PET-OMat-S (machine-learned potential) predicts that rhombohedral bismuth arsenide (BiAs) (R3m) has a unit cell volume (hexagonal axes, 6 atoms) of 173.2 Å³.

DFT (LDA) predicts that orthorhombic IrRh2 (Immm) has a volume of the unit cell of 80.62 Å³ and a number of atoms in the cell of 6.